DFT results

According to LAK, Ca10Ge16B6O51 (Pba2) has a volume of the conventional unit cell (166 atoms) of 1921 Å³ and a volume per atom of 11.57 Å³.